Task: estimate the r²SCAN result for SrSnN2 (I-42d).
Answer: magnetic moment 0.00 μB per formula unit

Task: estimate the r²SCAN result for NaSn (I213).
Answer: magnetic moment 0.00 μB per formula unit